Computed values

| Compound | Space group | Theory | Result |
|---|---|---|---|
| Cu2ZnSiTe4 | I-4 | r2SCAN+rVV10 | volume of the unit cell 419.8 Å³; number of atoms in the cell 16 |
| CrV₁₂ | R-3m, no. 166 | r2SCAN meta-GGA | volume of the unit cell (hexagonal axes) 532.7 Å³; number of formula units Z 3; volume per atom 13.66 Å³ |